Computed values

1. LaTiSbO6 [P-31c], (0001) surface plane, top layer a half-occupied layer of La, then 3 O, from the bulk band edges: DFT-HSE06 valence band maximum below the vacuum level 5.78 eV
2. LaY15O24 [C2], (001) surface plane, top layer YO3, then 2 Y, from the bulk band edges: DFT-HSE06 valence band maximum below the vacuum level 5.90 eV
3. Ge7Si25 [P1], (001) surface plane, top layer 4 Si, then 4 Si, 4 Si and Ge2Si2, from the bulk band edges: DFT-HSE06 valence band maximum below the vacuum level 5.42 eV
4. Nb2RuPdSn2 [I-42d], (110) surface, ending in Nb2RuPdSn2 over Nb2RuPdSn2, from the bulk band edges: DFT-HSE06 valence band maximum below the vacuum level 4.71 eV